First-principles data

Within PBEsol+DMFT, Rh2CuAl3 (Cmmm) is found to have an electronic heat capacity coefficient γ of 5.478 mJ/(mol K²). Within PBEsol+DMFT, VS2 (P63mc) (remark: not the ground state) is found to have an electronic heat capacity coefficient γ of 9.246 mJ/(mol K²). rhombohedral Mg3Si9B36C (R3m) was studied in r2SCAN, where its isochoric heat capacity (50 K) equals 44 J/(mol K), its isochoric heat capacity (100 K) equals 142 J/(mol K), its isochoric heat capacity (200 K) equals 402 J/(mol K), its isochoric heat capacity (298 K) equals 642 J/(mol K), its isochoric heat capacity (600 K) equals 1004 J/(mol K) and its isochoric heat capacity (1000 K) equals 1137 J/(mol K). Within r2SCAN, tetragonal Al8PdTi2 (P4/mmm) is found to have an energy above hull of 59 meV/atom, a cohesive energy of 4.28 eV/atom, a states at Fermi level of 0.52 per eV per atom, an unenhanced Sommerfeld coefficient of 13.5 mJ/(mol K²) and a density of 3.95 g/cm³. Within r2SCAN, tetragonal ZrLa3 (I4/mmm) is found to have an energy above hull of 162 meV/atom, a cohesive energy of 4.21 eV/atom, a states at Fermi level of 1.36 per eV per atom, an unenhanced Sommerfeld coefficient of 12.80 mJ/(mol K²) and a density of 6.55 g/cm³. Heusler AlRu2Ta (Fm-3m) was studied in PET-OMAD-S (machine-learned potential), where its lowest optical phonon at the zone centre (negative if imaginary) equals 176.6 cm⁻¹, its mean linear thermal expansion coefficient at 300 K equals 6.474 10⁻⁶/K, its mean Grüneisen parameter at 300 K equals 1.751, its heat capacity at constant pressure at 300 K equals 91.64 J/(mol K) and its entropy at 298.15 K equals 107.16 J/(mol K). Within r2SCAN, harmonic, at constant volume, kyawthuite (BiSbO4) (C2/c) is found to have a harmonic heat capacity at 298 K by r2SCAN of 114.6 J/(mol K). monoclinic AlGa3Sc3 (C2/m) was studied in r2SCAN, where its energy above hull equals 37 meV/atom, its cohesive energy equals 4.09 eV/atom, its states at Fermi level equals 0.52 per eV per atom, its unenhanced Sommerfeld coefficient equals 8.61 mJ/(mol K²) and its density equals 4.60 g/cm³.